crystal, symmetry, system, method, theoretical VBM–CBM gap [eV]
Hf₄TaC₅, I4/m, -, AM05, 0.0
Ti₂Mo₃S₁₀, Cm, -, r²SCAN+D3(BJ), 0.0
V₁₁Cr (010), Cmmm, thickness t = 12.5 Å, HSEsol, 0.0
C₂H₃ClCuN, Pnma, -, HSE06, 4.3